Compound & Space group & Method & Magnetic moment per atom [μB per atom] \\
\hline
AgZnF3 & Pm-3m & HSE06 & 0.00 \\